Simulation summary

We ran r2SCAN on K3NaMg2Pb2 (Pm) and found that its states at the Fermi level per eV per atom of its element (Pb 6s) is 0.00 and its states at the Fermi level per eV per atom of its element (Pb 6p) is 0.037.
When EuThPd2 (P21/m) is calculated with r2SCAN, the states at the Fermi level per eV per atom of its element (Eu 5d) is 0.60, the states at the Fermi level per eV per atom of its element (Eu 4f) is 0.55, the states at the Fermi level per eV per atom of its element (Th 6d) is 0.93, the states at the Fermi level per eV per atom of its element (Th 5f) is 0.21 and the states at the Fermi level per eV per atom of its element (Pd 4d) is 0.11.
When Ba2PtRhO6 (C2/m) is calculated with r2SCAN, the states at the Fermi level per eV per atom of its element (Ba 5d) is 0.045, the states at the Fermi level per eV per atom of its element (Pt 5d) is 0.39, the states at the Fermi level per eV per atom of its element (Rh 4d) is 1.32 and the states at the Fermi level per eV per atom of its element (O 2p) is 0.25.
When Ba2Ir3PdSn4 (P-4m2) is calculated with r2SCAN, the states at the Fermi level per eV per atom of its element (Ba 5d) is 0.58, the states at the Fermi level per eV per atom of its element (Ir 5d) is 0.75, the states at the Fermi level per eV per atom of its element (Pd 4d) is 0.30, the states at the Fermi level per eV per atom of its element (Sn 5s) is 0.062 and the states at the Fermi level per eV per atom of its element (Sn 5p) is 0.55.